First-principles data

crystal, symmetry, method, result
Li4Ni5O10, No. 2, r2SCAN+U, mean Bader basin volume (Li) 2.9 Å³; mean Bader basin volume (Ni) 7.3 Å³; mean Bader basin volume (O) 11.8 Å³
La12In3Al, No. 123, r2SCAN meta-GGA, mean Bader basin volume (La) 29.8 Å³; mean Bader basin volume (In) 40.7 Å³; mean Bader basin volume (Al) 37.0 Å³
LiGaThCl6, P-31c, r2SCAN+rVV10, mean Bader basin volume (Li) 3.7 Å³; mean Bader basin volume (Ga) 23.5 Å³; mean Bader basin volume (Th) 20.2 Å³; mean Bader basin volume (Cl) 33.6 Å³
K2ReCl5F, No. 107, r2SCAN+rVV10, mean Bader basin volume (K) 21.6 Å³; mean Bader basin volume (Re) 12.8 Å³; mean Bader basin volume (Cl) 29.2 Å³; mean Bader basin volume (F) 18.6 Å³
SrMgGaGe2, No. 119, r2SCAN meta-GGA, mean Bader basin volume (Sr) 19.9 Å³; mean Bader basin volume (Mg) 6.6 Å³; mean Bader basin volume (Ga) 23.1 Å³; mean Bader basin volume (Ge) 31.1 Å³
Ba2UAs3, No. 12, r2SCAN+rVV10, mean Bader basin volume (Ba) 28.7 Å³; mean Bader basin volume (U) 22.2 Å³; mean Bader basin volume (As) 36.7 Å³
Sc6Au5, Immm, r2SCAN meta-GGA, mean Bader basin volume (Sc) 11.9 Å³; mean Bader basin volume (Au) 31.0 Å³
Sn2TeS3, No. 12, r2SCAN+rVV10, mean Bader basin volume (Sn) 16.0 Å³; mean Bader basin volume (Te) 37.0 Å³; mean Bader basin volume (S) 28.4 Å³
TaPd8Zn2, No. 12, r2SCAN meta-GGA, mean Bader basin volume (Ta) 12.7 Å³; mean Bader basin volume (Pd) 15.9 Å³; mean Bader basin volume (Zn) 11.5 Å³
AgIn2SbTe2, No. 119, r2SCAN+rVV10, mean Bader basin volume (Ag) 25.5 Å³; mean Bader basin volume (In) 26.2 Å³; mean Bader basin volume (Sb) 41.2 Å³; mean Bader basin volume (Te) 42.1 Å³
CdInCrS4, No. 74, r2SCAN meta-GGA, mean Bader basin volume (Cd) 20.7 Å³; mean Bader basin volume (In) 14.9 Å³; mean Bader basin volume (Cr) 10.1 Å³; mean Bader basin volume (S) 25.9 Å³
Eu(HF)(BF4)2F, No. 11, r2SCAN meta-GGA, mean Bader basin volume (Eu) 14.0 Å³; mean Bader basin volume (B) 1.0 Å³; mean Bader basin volume (H) 0.9 Å³; mean Bader basin volume (F) 14.5 Å³
La6AgIn, I4/mmm, r2SCAN meta-GGA, mean Bader basin volume (La) 32.4 Å³; mean Bader basin volume (Ag) 32.8 Å³; mean Bader basin volume (In) 34.2 Å³
YSc4Sb5, No. 71, r2SCAN+rVV10, mean Bader basin volume (Y) 16.1 Å³; mean Bader basin volume (Sc) 12.4 Å³; mean Bader basin volume (Sb) 39.0 Å³
Ca2Sc4As3O2, No. 139, r2SCAN meta-GGA, mean Bader basin volume (Ca) 14.2 Å³; mean Bader basin volume (Sc) 11.1 Å³; mean Bader basin volume (As) 35.6 Å³; mean Bader basin volume (O) 13.6 Å³
Bi3TeSe6, No. 11, r2SCAN+rVV10, mean Bader basin volume (Bi) 25.0 Å³; mean Bader basin volume (Te) 28.4 Å³; mean Bader basin volume (Se) 33.3 Å³
CaNi2B2, No. 15, r2SCAN meta-GGA, mean Bader basin volume (Ca) 12.3 Å³; mean Bader basin volume (Ni) 13.8 Å³; mean Bader basin volume (B) 10.3 Å³
La2Pt3Ga2, No. 63, r2SCAN meta-GGA, mean Bader basin volume (La) 20.7 Å³; mean Bader basin volume (Pt) 25.8 Å³; mean Bader basin volume (Ga) 14.9 Å³
Nb2Pd9Cu, P4/mmm, r2SCAN meta-GGA, mean Bader basin volume (Nb) 12.6 Å³; mean Bader basin volume (Pd) 15.8 Å³; mean Bader basin volume (Cu) 12.0 Å³
Li2AgNpCl8, No. 2, r2SCAN+U, mean Bader basin volume (Li) 3.8 Å³; mean Bader basin volume (Ag) 18.3 Å³; mean Bader basin volume (Np) 18.4 Å³; mean Bader basin volume (Cl) 33.9 Å³
Ta2V4Ge3N3, C2/c, r2SCAN meta-GGA, mean Bader basin volume (Ta) 12.9 Å³; mean Bader basin volume (V) 9.3 Å³; mean Bader basin volume (Ge) 18.6 Å³; mean Bader basin volume (N) 10.2 Å³
C13H6O4S5, No. 8, r2SCAN+rVV10, mean Bader basin volume (C) 10.3 Å³; mean Bader basin volume (H) 6.1 Å³; mean Bader basin volume (O) 16.8 Å³; mean Bader basin volume (S) 23.5 Å³
SrAuGe, Pmmm, r2SCAN meta-GGA, mean Bader basin volume (Sr) 19.3 Å³; mean Bader basin volume (Au) 30.5 Å³; mean Bader basin volume (Ge) 25.9 Å³
SrPdSb, No. 187, r2SCAN+rVV10, mean Bader basin volume (Sr) 19.7 Å³; mean Bader basin volume (Pd) 27.4 Å³; mean Bader basin volume (Sb) 33.2 Å³
TlCu5V3O13, No. 2, r2SCAN+U, mean Bader basin volume (Tl) 25.2 Å³; mean Bader basin volume (Cu) 9.5 Å³; mean Bader basin volume (V) 7.5 Å³; mean Bader basin volume (O) 13.3 Å³
CaAgBi, No. 62, r2SCAN+rVV10, mean Bader basin volume (Ca) 15.2 Å³; mean Bader basin volume (Ag) 24.0 Å³; mean Bader basin volume (Bi) 39.1 Å³
ScHfPt4Ge2, No. 38, r2SCAN meta-GGA, mean Bader basin volume (Sc) 10.4 Å³; mean Bader basin volume (Hf) 13.0 Å³; mean Bader basin volume (Pt) 20.7 Å³; mean Bader basin volume (Ge) 13.4 Å³
Zn4FeSe5, No. 160, r2SCAN meta-GGA, mean Bader basin volume (Zn) 14.6 Å³; mean Bader basin volume (Fe) 14.7 Å³; mean Bader basin volume (Se) 30.8 Å³
InAl3As4, No. 215, r2SCAN meta-GGA, mean Bader basin volume (In) 22.3 Å³; mean Bader basin volume (Al) 7.6 Å³; mean Bader basin volume (As) 37.0 Å³
BiMgF6, No. 148, r2SCAN meta-GGA, mean Bader basin volume (Bi) 14.5 Å³; mean Bader basin volume (Mg) 4.5 Å³; mean Bader basin volume (F) 15.8 Å³
LaAu9Sn2, No. 166, r2SCAN meta-GGA, mean Bader basin volume (La) 22.2 Å³; mean Bader basin volume (Au) 20.2 Å³; mean Bader basin volume (Sn) 23.1 Å³
ZnZrO3 (zinc zirconate), No. 167, r2SCAN meta-GGA, mean Bader basin volume (Zn) 10.6 Å³; mean Bader basin volume (Zr) 10.0 Å³; mean Bader basin volume (O) 13.2 Å³